First-principles data

Mg6PdO8 [Fm-3m]; DFT (r2SCAN); average electron effective mass 0.90 m0
cubic Zn2Ti3O8, hydrogen interstitial; r2SCAN with HSE06 band edges (remark: further charges may be stable); (+1/0) donor level above the valence band 3.86 eV; (+1/0) donor level below the conduction band 0.56 eV
Co2MnS4 [Fd-3m]; DFT (r2SCAN); energy above the convex hull 11 meV atom⁻¹; cohesive energy of the solid 4.18 eV atom⁻¹; mass per unit volume 4.46 g/cm³
La6IrO12 [R-3], (11-20) surface plane, outermost layer La, subsurface O, from the bulk band edges; hybrid DFT (HSE06); surface ionization potential (IP) 4.5 eV
CsTaS3 [Pnma]; r2SCAN+rVV10; c-axis hole mass mh,c 1.8 m0; mh* along b 1.9 m0; a-axis hole mass mh,a 11 m0
Pt5PdCu4 [P4/mmm], (101) surface plane, 10.8 Å film; DFT (r2SCAN); avg. NN distance rNN 2.587 Å; separation of the film's two opposite outermost atomic planes 9.880 Å; shortest interatomic distance d_min 2.487 Å
LiNiAlF6 [P4_2nm]; r2SCAN+U; minimum aluminum–fluorine bond distance d_min 1.81 Å; minimum lithium–fluorine bond distance d_min 1.99 Å; minimum nickel–fluorine bond distance d_min 1.99 Å
La2Pd3Ga4Sn [P-4m2]; DFT (r2SCAN); CIELAB lightness 79; CIELAB red-green coordinate a* 0.00; CIE 1976 b* coordinate 3; CIE 1976 a,b chroma 3
Ru5IrGa6 [Immm]; DFT (r2SCAN); volume per atom 14 Å3/atom
Ca8IrPd2 [C2/m]; DFT (r2SCAN); ΔEf -0.4 eV atom⁻¹
Ba3Ag2Zn [Pnma]; DFT (r2SCAN); number of electrons in occupied 5p states per Ba atom 6.0; DOS-weighted average of E − EF over occupied Ba 5p states -14.49 eV; number of electrons in occupied 4d states per Ag atom 9.9; DOS-weighted average of E − EF over occupied Ag 4d states -4.94 eV; number of electrons in occupied 3d states per Zn atom 10; DOS-weighted average of E − EF over occupied Zn 3d states -7.48 eV
IrCl4F6 [P2_1/c]; r2SCAN+rVV10; ⟨q_Bader⟩(Ir) 2.69 e; ⟨q_Bader⟩(Cl) 0.09 e; ⟨q_Bader⟩(F) -0.51 e
germylrubidium [P2_1/m]; DFT (r2SCAN); number of electrons in occupied 4p states per Rb atom 6.0; rubidium 4p band centre (filled states only, valence band top at zero) -10.96 eV; number of electrons in occupied 4s states per Ge atom 1.5; germanium 4s band centre (filled states only, valence band top at zero) -7.00 eV; number of electrons in occupied 4p states per Ge atom 2.8; germanium 4p band centre (filled states only, valence band top at zero) -2.24 eV
ScxZr1−xAl3 (x = 0.75) [Pm-3m], random solid solution; DFT (r2SCAN); ΔEf -0.5 eV atom⁻¹
MgCo4Si6 [I-42m]; DFT (r2SCAN); absolute value of eQV_zz/h at the cobalt nucleus 31.0 MHz; frequency of the uppermost Co NQR line 6.52 MHz
ZnNiMnTe3 [P2_1/m]; r2SCAN+rVV10; volume per atom 24 Å3/atom